[DFT (r2SCAN)] monoclinic Lu2CrO6 [C2/c, No. 15]: unit cell volume = 869.8 Å³, number of atoms in the cell = 72, volume per atom = 12.08 Å³